First-principles data

According to r2SCAN, Gd4Ba3O9 (R32, #155) has a bulk modulus K of 106 GPa.